DFT results

Formula, Space group, Theory, Result
MnCoRuGa, #216, r²SCAN, conventional cell volume 203.2 Å³; number of formula units Z 4
In2GaAlO6, #8, PBE+D3, conventional cell volume (20 atoms) 239.0 Å³
KBaPt3Au, #160, r²SCAN, conventional cell volume (hexagonal axes) 379.1 Å³; number of formula units Z 3
Pt3IrSi4, #8, r²SCAN, conventional cell volume (Z = 4) 474.5 Å³
CuFeO3, #12, r2SCAN+U, conventional cell volume (20 atoms) 248.0 Å³; volume per atom 12.40 Å³
Zn2TeSe, Cm, r²SCAN, conventional cell volume (16 atoms) 484.7 Å³
Cs3RbBa4As2Sb2, #107, r²SCAN, conventional cell volume 1179 Å³; number of formula units Z 2; volume per atom 49.14 Å³
CrCo2, #63, r²SCAN, conventional cell volume 123.5 Å³; number of formula units Z 4
Rh3Ni2, C2/m, MACE-MPA-0 (machine-learned potential), conventional cell volume 131.1 Å³; number of atoms in the cell 10; volume per atom 13.11 Å³
RhNiAuZn, F-43m, PBEsol, conventional cell volume (16 atoms) 215.4 Å³
InPb, I41/amd, r²SCAN, conventional cell volume 231.8 Å³; number of atoms in the cell 8
Li2Fe3VO8, #166, r2SCAN+U, "conventional cell volume (hexagonal axes, Z = 3) 437.2 Å³; volume per atom 10.41 Å³"